First-principles data

U₂KFr₂Si₄O₁₄ in Cmmm by r2SCAN+U → computed Eg 0.0 eV
Gd16O23 in P1 by r2SCAN → ρ_calc 7.59 g/cm³, energy of cohesion 6.97 eV atom⁻¹
Rb₂CsAsF₆ in P2₁/c by r2SCAN → 5p orbital population per Cs atom (occupied states) 5.9, occupied Cs 5p band center relative to the valence band maximum -7.17 eV, 4p orbital population per Rb atom (occupied states) 6.0, occupied Rb 4p band center relative to the valence band maximum -9.54 eV, 4s orbital population per As atom (occupied states) 1.8, occupied As 4s band center relative to the valence band maximum -7.22 eV
Bi₂Sc₂Ca₂As in I4/mmm by r2SCAN+rVV10 → density of states at the Fermi energy 0.67 per eV per atom